CdCsI6U (No. 149)
functional: r2SCAN+U
energy above the hull (EAH): 31 meV atom⁻¹
mass density: 4.36 g/cm³

RaS3V (No. 36)
functional: DFT-r2SCAN
energy above the hull (EAH): 0.0 meV atom⁻¹
cohesive energy: 4.64 eV per atom
mass density: 5.10 g/cm³
E_form (SOC): -1.639 eV per atom